DFT results

Formula & Space group & Theory & Unit cell volume (hexagonal axes) [Å³] & Number of formula units Z & Volume per atom [Å³] \\
\hline
Cd2Zn2Se3Te & R3m & r2SCAN & 653.5 & 3 & 27.23 \\